{"formula": "magnesite (MgCO3)", "case": "point defect Co(Mg), sublattice concentration 1/8", "xc": "r²SCAN", "total spin moment m_s of the cell [μ_B]": 3, "largest single-site spin moment (m_max) [μ_B]": 2.710}
{"formula": "CaAgAs", "sg": "P31m", "case": "neutral As vacancy (next to 6 Ag and 3 Ca), 27-atom cell", "xc": "GGA-PBE", "remark": "doubtful", "total spin moment m_s of the cell [μ_B]": 0.000, "largest single-site spin moment (m_max) [μ_B]": 0.000}
{"formula": "rhombohedral YAlO3", "sg": "R32", "case": "point defect Ca(Y), sublattice concentration 1/8", "xc": "GGA-PBEsol", "total spin moment m_s of the cell [μ_B]": 0.993, "largest single-site spin moment (m_max) [μ_B]": 0.054}